First-principles data

[r2SCAN meta-GGA] Hf₀.₃₄Al₀.₃₃Zr₀.₃₃O₁.₈₃ glass (remark: a learned potential made the glass): static dielectric constant = 16.578
[r2SCAN meta-GGA] GaInSnOx glass (Ga:In:Sn = 52:39:9) (remark: a learned potential made the glass): static dielectric constant = 13.463
[r2SCAN meta-GGA] amorphous Nb55Ga45 oxide (remark: a learned potential made the glass): static dielectric constant = 13.463
[r2SCAN meta-GGA] Ta₀.₇₅La₀.₁₉Zn₀.₀₆O₂.₂₂ glass (remark: a learned potential made the glass): static dielectric constant = 18.512
[r²SCAN+rVV10] Te₀.₄₁Se₀.₃₆As₀.₂₃ glass (remark: a learned potential made the glass): static dielectric constant = 26.2
[r2SCAN meta-GGA] aluminum silicon oxynitride glass (Al₀.₅Si₀.₅O₀.₉₁₂N₀.₅₅₉) (remark: a learned potential made the glass): static dielectric constant = 7.491
[r2SCAN meta-GGA] Te₀.₅₆Ge₀.₃₃In₀.₁₁ glass (remark: a learned potential made the glass): static dielectric constant = 25.366
[r2SCAN meta-GGA] Te₀.₅₅Ge₀.₂₅S₀.₂ glass (remark: a learned potential made the glass): static dielectric constant = 21.2
[r2SCAN meta-GGA] indium zinc oxide glass (Zn/(In+Zn) = 0.06) (remark: a learned potential made the glass): static dielectric constant = 16.040
[r2SCAN meta-GGA] SnGaInOx glass (Sn:Ga:In = 38:32:30) (remark: a learned potential made the glass): static dielectric constant = 13.541
[r²SCAN+rVV10] Te₀.₈₅Ge₀.₁₅ glass (remark: a learned potential made the glass): static dielectric constant = 39.5
[r2SCAN meta-GGA] amorphous Hf76Al13Zr11 oxide (remark: a learned potential made the glass): static dielectric constant = 18.760
[r2SCAN meta-GGA] amorphous Zn53Si28W19 oxide (remark: a learned potential made the glass): static dielectric constant = 8.691
[r2SCAN meta-GGA] hafnium aluminum scandium oxynitride glass (Hf₀.₇₁Al₀.₂₂Sc₀.₀₇O₁.₂₃₇N₀.₄₁₂) (remark: a learned potential made the glass): static dielectric constant = 19.245
[r2SCAN meta-GGA] amorphous Ti36Ge31Hf26La7 oxide (remark: a learned potential made the glass): static dielectric constant = 16.873
[r2SCAN meta-GGA] amorphous Si59B41 oxide (remark: a learned potential made the glass): static dielectric constant = 3.67
[r2SCAN meta-GGA] Se₀.₅₅Sb₀.₂₂As₀.₁₃P₀.₁ glass (remark: a learned potential made the glass): static dielectric constant = 17.856
[r2SCAN meta-GGA] Al₀.₈Hf₀.₂O₁.₆ glass (remark: a learned potential made the glass): static dielectric constant = 10.559
[r2SCAN meta-GGA] amorphous Hf45Zr23Si18Al14 oxynitride with 23% N (remark: a learned potential made the glass): static dielectric constant = 18.262
[r2SCAN meta-GGA] Si₀.₅₂Al₀.₂₄B₀.₂₄O₁.₇₆ glass (remark: a learned potential made the glass): static dielectric constant = 4.324
[r2SCAN meta-GGA] Hf₀.₇₇La₀.₁₈Si₀.₀₅O₁.₉₁ glass (remark: a learned potential made the glass): static dielectric constant = 20.7
[r2SCAN meta-GGA] silicon calcium oxynitride glass (Si₀.₇₃Ca₀.₂₇O₀.₉₅₇N₀.₅₁₅) (remark: a learned potential made the glass): static dielectric constant = 8.371
[r2SCAN meta-GGA] amorphous Si78B22 oxynitride with 53% N (remark: a learned potential made the glass): static dielectric constant = 5.681
[r2SCAN meta-GGA] In₀.₅₇Hf₀.₂₄Zn₀.₁₂Ga₀.₀₇O₁.₅₆ glass (remark: a learned potential made the glass): static dielectric constant = 17.805